At the DFT (r2SCAN) level, CeIrSi (P213) (remark: the magnetic order is undecided) shows a total magnetic moment per formula unit of 0.00 μB.
At the DFT (r2SCAN) level, Al₂RhMn (P4/mmm, No. 123) shows a total magnetization per formula unit of 0.00 μB.
According to DFT (r2SCAN), LuScTi4Ni8Pd10 (P4/mmm) has a magnetic moment of 0.00 μB per formula unit.
According to DFT (r2SCAN), gypsum (CaSO₄·2H₂O) has a total spin moment of 0.00 μB per formula unit.
According to DFT (r2SCAN), CdCu₂SiSe₂S₂ (C2, No. 5) has a magnetic moment of 0.00 μB/formula unit.
At the DFT (r2SCAN) level, AlZn₃Cu₆ (P2₁/m, No. 11) shows a magnetic moment of 0.00 μB per formula unit.
At the r2SCAN+U level, Mo₇V₃Al₂O₁₈ (P3, No. 143) shows a magnetic moment of 1.00 μB per formula unit.
According to DFT-PBEsol, PdNi2Zn (P4/mmm) (remark: another spin order may be lower) has a net magnetic moment of 1.18 μB per formula unit.